DFT results

| compound | symmetry | theory | remark | result |
|---|---|---|---|---|
| rhombohedral Sn2Au15Ba2 | R-3m, no. 166 | r2SCAN meta-GGA | - | volume of the conventional unit cell (hexagonal axes, 57 atoms) 1202 Å³ |
| triclinic Ga2BSbP2 | P1, no. 1 | DFT-LDA | - | conventional cell volume 221.0 Å³; number of formula units Z 2; volume per atom 18.42 Å³ |
| trigonal NiCo2Ru3 | P-3m1, no. 164 | r2SCAN meta-GGA | doubtful | volume of the conventional unit cell (Z = 1) 74.69 Å³; volume per atom 12.45 Å³ |
| cubic ZrMnHgF6 | F-43m, no. 216 | r2SCAN+U | - | cell volume V (Z = 4) 600.8 Å³; volume per atom 16.69 Å³ |
| monoclinic GeSiN2O | Cc, no. 9 | GGA-PBE | - | unit-cell volume (Z = 4) 263.8 Å³ |
| BaMgCu2 | R-3m | r2SCAN meta-GGA | - | unit cell volume (hexagonal axes) 298.1 Å³; number of formula units Z 3 |
| rhombohedral Sc3YC2 | R-3m, no. 166 | HSE12s | - | unit-cell volume (hexagonal axes, 36 atoms) 683.6 Å³ |
| CsCl-type CsBr | Pm-3m | PBEsol+D3 | - | conventional cell volume (Z = 1) 76.23 Å³; volume per atom 38.12 Å³ |